With DFT (LDA), we obtain for Fe6GaTl [P4/mmm] (+1.5% biaxial strain in the (001) plane, other dimensions held) a magnetic moment per atom of 1.72 Bohr magnetons per atom.

Calculations on Cr1 O7 P2 Zn1 [P-1] with r2SCAN+U yield a one-dimensional rms displacement of Zn atoms at 0 K of 0.044 Å, a one-dimensional rms displacement of Cr atoms at 0 K of 0.045 Å, a one-dimensional rms displacement of P atoms at 0 K of 0.039 Å and a one-dimensional rms displacement of O atoms at 0 K of 0.058 Å.

Calculations on a-(SiO2)0.554(CaO)0.446 with r2SCAN+rVV10 (remark: a learned potential made the glass) yield a Cahill-Pohl minimum thermal conductivity at room temperature of 1.0 W m⁻¹ K⁻¹, a high-temperature minimum thermal conductivity (Cahill model) of 1.1 W m⁻¹ K⁻¹, a compressional wave velocity of 5.64 km/s and a transverse sound velocity vt of 3.08 km/s.

Calculations on F6 Hg1 Mn1 [R-3] with r2SCAN+U yield a V/N of 13.3 Å³ per atom.

Calculations on Cl1 Cs4 F1 H2 [Imma] with r2SCAN+rVV10 yield an electron effective mass of 1.10 mₑ.

Calculations on a neutral Ga vacancy in MgGaAlO4 [C2/m] (42-atom cell) with PBEsol+D3(BJ) yield a net spin magnetization integrated over the cell of 2.999 Bohr magnetons and a maximum site-projected spin moment of 0.456 Bohr magnetons.

With DFT (r2SCAN), we obtain for In1 Mg2 Ru1 [Imm2] an interband ε2 at 3 eV of 22 and an interband ε2 at 5 eV of 9.1.

With DFT (r2SCAN), we obtain for ordered AlAs0.75Sb0.25 [Pmm2] (at 3 GPa) (remark: without LO-TO splitting) an ω_max(Γ) of 395 cm⁻¹.

With hybrid DFT (HSE06), we obtain for a neutral lead antisite on the tin site (Pb_Sn) in Mg1 Pb1 S3 Sn1 [P3m1] (24-atom cell, from the pure elements) a ΔEf of -0.43 eV.

With DFT (PBEsol), we obtain for LaNiIn [P-62m] a formation enthalpy of -0.48 eV/atom.

Calculations on a substitutionally disordered alloy of Ba2Y0.5Tm0.5RuO6 [Fm-3m] with DFT (r2SCAN) yield an E_mix of 0.3 meV/atom, a regular-solution interaction parameter of 0.011 eV per shared site, a net spin moment ms (4f moments not included) of 0.00 Bohr magnetons per atom, a crystal density of 6.93 g/cm^3 and a deviation from Vegard's law, (V − V_Vegard)/V_Vegard of -0.1 %.

Calculations on Al2 Mg1 N4 Si1 [Pmn21] with DD-r2SCANH yield a calculated Eg of 6.72 eV.

Calculations on Au1 Zn3 [Pm-3m] with hybrid DFT (HSE06) yield a lowest zone-center optical phonon frequency (negative if imaginary) of 81.09 cm⁻¹.

With r2SCAN+rVV10, we obtain for S1 Se2 Zr1 [Pnma] a magnetic moment per atom of 0.00 Bohr magnetons per atom.

Calculations on Se1 Si2 Te3 Y6 [C2/m] with r2SCAN+rVV10 yield a shear modulus of elasticity of 44.4 GPa, an elastic modulus (E) of 110 GPa, a Poisson's ratio of 0.24, a crystal density of 5.42 g/cm^3, a bulk modulus of elasticity of 69.9 GPa and an elastic anisotropy (universal index) of 0.88.

With DFT (PBEsol), we obtain for a (100) slab of Mn4 P2 Sc1 [P42/mnm] (13.5 Å film) (remark: doubtful) an E_surf of 2.84 J m-2.